First-principles data

monoclinic Rb$_3$CePu$_2$S$_6$ (space group C2/m) was studied in r2SCAN+rVV10, where its spontaneous magnetization equals 0.37 T.